r2SCAN+U predicts that FeAlO3 (C2/m) has a unit cell volume (20 atoms) of 208.2 Å³.
DFT-PBE gives ZrCoAs (P4₂/mmc) a unit cell volume of 104.5 Å³ and a number of formula units Z of 2.
DFT (r2SCAN) gives ZrNiIr (Imma) a unit cell volume (Z = 4) of 183.2 Å³.
r2SCAN+D4 predicts that AsSe₂ (C2) has a unit cell volume (Z = 4) of 325.3 Å³.
DFT-PBE predicts that Cd2STe (P3m1) has a unit cell volume of 123.9 Å³ and a number of formula units Z of 1.
DFT (r2SCAN) gives Ca₂Ni₂Al (C2/c) a unit cell volume of 389.4 Å³ and a number of atoms in the cell of 20.
DFT-PBE predicts that Al₂B₂P₃N (P3m1) has a unit cell volume of 109.6 Å³ and a number of formula units Z of 1.
DFT (r2SCAN) predicts that RbLiY₂Te₄ (R3̄m) has a unit cell volume (hexagonal axes, 24 atoms) of 796.8 Å³ and a volume per atom of 33.20 Å³.
DFT-PBEsol gives TiAl6 (C2/m) a unit cell volume of 227.3 Å³ and a number of formula units Z of 2.
PET-MAD-S 1.6+D3(BJ) (machine-learned potential) predicts that CuGa₃P₂Te₂ (P4̄m2) has a unit cell volume (Z = 1) of 185.5 Å³.
DFT (r2SCAN) gives Sr₈Y₃Cu₈ZrNb₄O₃₂ (Cm) a unit cell volume of 1384 Å³, a number of atoms in the cell of 112 and a volume per atom of 12.36 Å³.
DFT (r2SCAN) predicts that SrMg4S3O2 (Cm) has a unit cell volume (20 atoms) of 326.5 Å³ and a volume per atom of 16.32 Å³.
r2SCANh predicts that Ag₈Al₇O₁₂(AsO₄) (P1) has a unit cell volume (Z = 1) of 405.8 Å³.
DFT-PBEsol predicts that B1 ytterbium(II) telluride has a unit cell volume (Z = 4) of 233.6 Å³ and a volume per atom of 29.20 Å³.
DFT-PBEsol gives Hf₂CN (Pmma) a unit cell volume (8 atoms) of 94.53 Å³ and a volume per atom of 11.82 Å³.
vdW-DF-cx predicts that Na₂ZrN₂ (P3̄m1) has a unit cell volume of 85.60 Å³ and a number of atoms in the cell of 5.